Computed values

Cu3Au-type SnNi3 by vdW-DF3-opt1 -> density of states within about 0.4 eV of the Fermi energy 0.869 states/eV per atom
KLi2CeSb2 (space group P-3m1) by r2SCAN+rVV10 -> potassium electric field gradient (Vzz) -1.22 ×10²¹ V/m², potassium electric field gradient (EFG) asymmetry parameter 0.00, magnitude of the K quadrupole coupling constant 1.78 MHz, max. NQR freq. (K) 0.890 MHz, lithium electric field gradient (Vzz) 0.24 ×10²¹ V/m², lithium electric field gradient (EFG) asymmetry parameter 0.00
U3PbTl4O12 (space group No. 229) by r2SCAN shifted to the HSE06 gap -> direct optical absorption onset E_onset at 10 μm⁻¹ 4.15 eV, direct contribution to the absorption coefficient at 589 nm 0.00 per μm, ideal solar cell efficiency for a 0.5 μm thick absorber with direct absorption only 0.8 %
AgMnO4 (space group P21/c) by r2SCAN shifted to the HSE06 gap -> RI at 589 nm (along b) 3.26, refractive index along a* (λ = 589 nm) 3.09, refractive index for 589 nm light polarised parallel to the c-axis 4.19
Ag(111) on ZrO2(210) (polar orthorhombic hafnia structure) by r2SCAN+rVV10 with HSE06 band edges -> Schottky barrier to the conduction band 2.15 eV
BaTiSe3 (space group P3m1), (11-20) surface, 4.5 Å film by HSE06 -> valence band maximum below the vacuum level 5.6 eV
AuMgF5 (space group No. 2), evaluated at temperature T = 300 K by r2SCAN -> phononic part of the thermal conductivity 4.4 W m-1 K-1, lattice thermal conductivity without isotope scattering 4.4 W m-1 K-1, phonon thermal conductivity κph in grains of size 100 nm 3.6 W m-1 K-1, lattice heat diffusivity 1.7 mm²/s, isochoric heat capacity per unit volume 2.50 MJ/(m³ K), specific-heat-weighted anharmonic phonon linewidth in percent of frequency 3.7
Ta2CoRu5 (space group I4/mmm) by HSE06 -> density of states within about 0.4 eV of the Fermi energy 0.804 states/eV per atom
olivine-type CaYGaO4 (space group Pnma) by r2SCAN -> elastic modulus c11 192 GPa, elastic modulus c12 88.0 GPa, elastic modulus c13 95.2 GPa, elastic modulus c22 196 GPa, elastic modulus c23 88.5 GPa, elastic modulus c33 234 GPa
NiNbAs (space group No. 62) by r2SCAN+DMFT at 600 K with a fixed double counting, paramagnetic -> gap in the paramagnetic DMFT spectral function 0.0 eV, effective mass enhancement from dynamical mean-field theory 1.16, DMFT electronic specific heat coefficient per formula unit 0.9 mJ/(mol K²), maximum instantaneous local moment along a single axis (DMFT) 1.70 μ_B, largest long-lived local moment along one axis in paramagnetic DMFT 0.01 μ_B
Pt4Pd3In (space group I4/mmm) by PBEsol -> density of states within about 0.2 eV of the Fermi energy 1.262 states/eV per atom, Voigt–Reuss–Hill shear modulus 60.42 GPa, Young's modulus E in the Hill approximation 166.5 GPa, elastic tensor component C11 277.0 GPa, elastic tensor component C12 216.9 GPa, elastic tensor component C13 195.1 GPa
AuPdGe2 (space group No. 11) by r2SCAN -> width of the photon-energy range with hyperbolic dispersion 0.00 eV, mean imaginary part of the interband dielectric function from 800 to 2500 nm 55
GaCo5Nb2B2 (space group No. 127) by r2SCAN -> magnetization 0.44 T, spin polarization ratio at the Fermi level 50 %
CoNbB (space group No. 189) by r2SCAN -> bulk modulus K 264 GPa
Au3KTe2 (space group No. 164) by HSE06 -> calculated electronic band gap 1.3 eV
Ga3InP2Sb2 (space group No. 5) by HSE06 -> calculated smallest direct gap 1.228 eV, mh* (harmonic average over directions) 0.155 m_e